DFT results

Task: estimate the SevenNet-0 (machine-learned potential) result for K2TaNbO6 (space group Pmm2).
Answer: conventional cell volume (10 atoms) 133.8 Å³

Q: What does MACE-MPA-0 (machine-learned potential) give for V3Mo (space group Immm)?
A: The conventional cell volume is 112.3 Å³ and the number of atoms in the cell is 8.

Q: What does r2SCAN give for SbO2 (space group P42/mnm)?
A: The conventional cell volume is 80.92 Å³ and the number of atoms in the cell is 6.

Task: estimate the PET-MAD-S 1.6+D3(BJ) (machine-learned potential) result for ScAgF4 (space group R-3m).
Answer: conventional cell volume (hexagonal axes, Z = 3) 230.7 Å³

Q: What does r2SCAN give for GeB2O5 (space group P3_221)?
A: The conventional cell volume (24 atoms) is 285.1 Å³.

Q: What does r2SCAN+rVV10 give for RaHgSe2 (space group Pmc2_1)?
A: The conventional cell volume is 525.6 Å³ and the number of atoms in the cell is 16.

Task: estimate the r2SCAN+rVV10 result for Sr3Lu2Si3O12 (space group Ia-3d).
Answer: conventional cell volume 2054 Å³ and number of atoms in the cell 160

Task: estimate the r2SCAN+rVV10 result for SrIrH7 (space group P2_1/m).
Answer: conventional cell volume 171.5 Å³ and number of atoms in the cell 18